## HfTi2O6 (I41/amd)
HSE06 (on a learned potential's structures, which DFT didn't relax again where its forces were small, with any size correction from that potential's own relaxations, and in HSE06's lattice) results
HSE06 diffusion barrier for interstitial copper along the most favourable path: 0.58 eV